According to r²SCAN, Ca2RuIrO6 (C2/m) has a cell volume (Z = 2) of 224.6 Å³ and a volume per atom of 11.23 Å³.